Q: What does rev-vdW-DF2 give for AlB4N4P (space group Cm)?
A: The cell volume V is 225.1 Å³ and the number of formula units Z is 2.

Q: What does LDA give for AuBiS2 (space group R-3m)?
A: The cell volume V (hexagonal axes) is 329.6 Å³ and the number of formula units Z is 3.

Q: What does MACE-MPA-0 (machine-learned potential) give for α-NiS (space group P63/mmc)?
A: The cell volume V (4 atoms) is 53.87 Å³.

Q: What does PBEsol give for Ba2MgIn3 (space group Cm)?
A: The cell volume V is 379.1 Å³ and the number of atoms in the cell is 12.

Q: What does HSE06 give for tungsten semicarbide (space group P-31m)?
A: The cell volume V (9 atoms) is 111.0 Å³.

Q: What does HSE06 give for BaLa2Ga3 (space group P4/mmm)?
A: The cell volume V is 174.6 Å³ and the number of formula units Z is 1.

Task: estimate the r2SCAN+rVV10 result for NiIrPS3 (space group P2_1).
Answer: cell volume V (Z = 2) 181.3 Å³

Q: What does PET-OMat-S (machine-learned potential) give for TaW2Mo2 (space group Fmm2)?
A: The cell volume V is 327.4 Å³ and the number of atoms in the cell is 20.

Q: What does r2SCAN+rVV10 give for La3CuSiSe7 (space group P6_3)?
A: The cell volume V is 606.2 Å³, the number of atoms in the cell is 24 and the volume per atom is 25.26 Å³.

Task: estimate the r²SCAN result for Ti2Ir3Ga2 (space group R-3m).
Answer: cell volume V (hexagonal axes) 329.3 Å³ and number of formula units Z 3

Task: estimate the PBE result for CuZnO2 (space group Ima2).
Answer: cell volume V 384.4 Å³ and number of formula units Z 8

Task: estimate the r²SCAN result for Sr3CaSn4O12 (space group Pm).
Answer: cell volume V 261.2 Å³ and number of formula units Z 1